Formula & Symmetry & Method & Cell volume V [Å³] & Number of formula units Z \\
\hline
As1 S1 Si1 & No. 2 & vdW-DF2 & 157.2 & 2 \\